Calculated properties

Formula  Space group  Method  Result
RhSbS  P213  r2SCAN+rVV10  conventional cell volume (12 atoms) 221.2 Å³; volume per atom 18.43 Å³
Cd₃F₂Cl₄  I4/mmm  SevenNet-0 (machine-learned potential)  conventional cell volume (Z = 2) 514.1 Å³; volume per atom 28.56 Å³